Computed values

Crystal & Symmetry & System & Functional & Phonon thermal conductivity in the a direction inside one 100 nm grain [W/(m K)] & Lattice contribution to the thermal conductivity along b within one grain of size 100 nm [W/(m K)] & Lattice thermal conductivity along the c axis within a single 100 nm grain [W/(m K)] \\
\hline
La$_{3}$SiN$_{4}$F & Pnma & at 600 K & r2SCAN meta-GGA & 1.5 & 1.4 & 1.2 \\
YWN$_{3}$ & Pm & at 600 K & r2SCAN meta-GGA & 5.4 & 7.6 & 4.6 \\
LiSrGaN$_{2}$ & C2/m & at 300 K & r2SCAN meta-GGA & 2.2 & 1.9 & 2.0 \\
distrontium stannate & Pbam & at 600 K & r2SCAN meta-GGA & 2.6 & 2.9 & 4.2 \\